Computed values

Crystal; Space group; Method; Remark; Result; experiment
tetragonal Cu2CdGeTe4; I-42m, #121; r2SCAN+rVV10; -; "density 6.06 g/cm^3; E_compound − E_competing phases 13 meV atom⁻¹; E_coh per atom 3.16 eV/atom"; density = 6.05 g/cm³ (tetragonal)
tetragonal Pb3Si5; I-42m, #121; r2SCAN; -; "density 5.874 g/cm^3; ⟨d_NN⟩ 2.491 Å; a-axis lattice constant 5.998 Å; c 11.97 Å; average nearest-neighbor distance at the 4-coordinate Pb site 2.675 Å"; -
trirutile LiFe2F6; P42nm, #102; r2SCAN+U; -; "density 3.82 g/cm^3; E_compound − E_competing phases -6 meV atom⁻¹"; -
cubic V6PtGa; Pm-3, #200; r2SCAN; -; "density 8.736 g/cm^3; ⟨d_NN⟩ 2.440 Å; a-axis lattice constant 4.769 Å; average nearest-neighbor distance at the 14-coordinate V site 2.771 Å"; -
glassy Al0.56Hf0.44O1.405N0.21; -; r2SCAN+rVV10; a learned potential made the glass; density 6.54 g/cm^3; -
monoclinic Ge3As6S; C2/m, #12; r2SCAN+rVV10; -; "density 4.71 g/cm^3; E_compound − E_competing phases 15 meV atom⁻¹; E_coh per atom 3.46 eV/atom"; -
tetragonal MnPd19; P4/mmm, #123; r2SCAN; -; "density 11.54 g/cm^3; E_compound − E_competing phases 2 meV atom⁻¹; E_coh per atom 4.13 eV/atom; N(E_F) 1.27 per eV per atom"; -
trigonal NiCoAsO6; P-31c, #163; r2SCAN+U; -; density 5.65 g/cm^3; -
glassy Ge5S50Te45; -; r2SCAN+rVV10; a learned potential made the glass; density 4.18 g/cm^3; -
Mg5Mo2O8; I4/mmm; r2SCAN+U; -; "density 4.71 g/cm^3; E_compound − E_competing phases 124 meV atom⁻¹"; -
orthorhombic LaPtAu3; Imm2, #44; PBEsol; -; "density 15.06 g/cm^3; ⟨d_NN⟩ 2.685 Å; a-axis lattice constant 4.850 Å; lattice constant b 6.629 Å; c 6.343 Å; average nearest-neighbor distance around Au (CN = 9) 2.952 Å"; -
trigonal Rb3RhF6; P-3m1, #164; HSE06; -; "density 3.378 g/cm^3; ⟨d_NN⟩ 2.225 Å; a-axis lattice constant 6.232 Å; c 6.916 Å; mean nearest-neighbour (NN) separation for fluorine 1.981 Å"; -
triclinic InWO; P-1, #2; r2SCAN; -; "density 9.69 g/cm^3; E_compound − E_competing phases 75 meV atom⁻¹; E_coh per atom 5.38 eV/atom; N(E_F) 0.27 per eV per atom"; -
glassy As26S74; -; a learned potential; -; "density 2.623 g/cm^3; atomic number density ρ_0 36.568 atoms/nm³; MCN 2.258"; -
rhombohedral Mn6TaO12; R-3, #148; r2SCAN+U; -; density 5.78 g/cm^3; -
glassy 32.5In2O3-49SnO2-18.5SiO2 (mol%); -; r2SCAN+rVV10; a learned potential made the glass; density 6.14 g/cm^3; -
cubic MgCo4Zn; F-43m, #216; r2SCAN; -; "density 7.10 g/cm^3; E_compound − E_competing phases 112 meV atom⁻¹; E_coh per atom 3.61 eV/atom; N(E_F) 0.70 per eV per atom"; -
monoclinic Ti5CO2N2; C2/m, #12; r2SCAN; -; "density 5.31 g/cm^3; E_compound − E_competing phases 25 meV atom⁻¹; E_coh per atom 6.73 eV/atom; N(E_F) 0.43 per eV per atom"; -
tetragonal Ir3ZnGa2; P4/mmm, #123; PBEsol; -; "density 15.93 g/cm^3; E_compound − E_competing phases 6 meV atom⁻¹; N(E_F) 0.19 per eV per atom"; -
orthorhombic Ti2I5Br; Amm2, #38; r2SCAN+U+rVV10; -; "density 4.67 g/cm^3; SOC-corrected formation energy -0.978 eV/atom"; -
L12 YPt3; Pm-3m, #221; r2SCAN; -; "density 16.24 g/cm^3; E_compound − E_competing phases -71 meV atom⁻¹; N(E_F) 0.72 per eV per atom"; -
trigonal GaAl4N5; P3m1, #156; r2SCAN; -; "density 3.87 g/cm^3; E_compound − E_competing phases 25 meV atom⁻¹; E_coh per atom 5.53 eV/atom"; -
tetragonal HfTaIr2SnBi; P-4m2, #115; r2SCAN; -; "density 14.21 g/cm^3; E_compound − E_competing phases 18 meV atom⁻¹; E_coh per atom 6.33 eV/atom"; -
orthorhombic Ti3Nb2Mn3; Immm, #71; r2SCAN; -; density 6.66 g/cm^3; -
Lu4Zr3O12; P-1; r2SCAN; -; "density 7.95 g/cm^3; E_compound − E_competing phases -20 meV atom⁻¹; E_coh per atom 7.39 eV/atom"; -
orthorhombic FeAlTiO5; Cmc21, #36; r2SCAN+U; -; "density 4.05 g/cm^3; E_compound − E_competing phases 37 meV atom⁻¹"; -
tetragonal Mg5Te4S; I-4m2, #119; r2SCAN+rVV10; -; "density 3.58 g/cm^3; E_compound − E_competing phases 38 meV atom⁻¹; E_coh per atom 3.33 eV/atom"; -
trigonal TiNb3C2; P3m1, #156; r2SCAN; -; "density 7.008 g/cm^3; ⟨d_NN⟩ 2.178 Å; a-axis lattice constant 3.113 Å; c 9.901 Å; average nearest-neighbor distance at the 3-coordinate Nb site 2.190 Å"; -
dolomite-type SrMg(CO3)2; -; r2SCAN; -; "density 3.36 g/cm^3; E_compound − E_competing phases 10 meV atom⁻¹; E_coh per atom 5.91 eV/atom"; -
zincblende aluminium arsenide; F-43m, #216; r2SCAN; -; "density 3.70 g/cm^3; E_compound − E_competing phases -631 meV atom⁻¹"; density = 3.76 g/cm³ (zincblende, calculated from lattice parameter)
orthorhombic Hg2SnSiP4; Fmm2, #42; r2SCAN; -; "density 6.009 g/cm^3; ⟨d_NN⟩ 2.374 Å"; -
trigonal LiAg2F6; P3, #143; r2SCAN; -; "density 4.76 g/cm^3; E_compound − E_competing phases 55 meV atom⁻¹; E_coh per atom 3.05 eV/atom"; -